First-principles data

CaSr2P4 in Fdd2, at 600 K / r2SCAN+rVV10 / median MFP of heat-carrying phonons: 23 nm / κ-weighted median phonon speed: 2.9 km s⁻¹ / median lifetime of the phonons responsible for heat conduction: 6.6 ps
paulmooreite (Pb2As2O5), at 300 K / r²SCAN / median MFP of heat-carrying phonons: 33 nm / κ-weighted median phonon speed: 1.6 km s⁻¹ / median lifetime of the phonons responsible for heat conduction: 19 ps
BaPdPtO6 in P312, at 300 K / r²SCAN / median MFP of heat-carrying phonons: 18 nm / κ-weighted median phonon speed: 2.2 km s⁻¹ / median lifetime of the phonons responsible for heat conduction: 8.9 ps
SrSnS3 in Cmcm, at 300 K / r²SCAN / median MFP of heat-carrying phonons: 28 nm / κ-weighted median phonon speed: 2.6 km s⁻¹ / median lifetime of the phonons responsible for heat conduction: 10 ps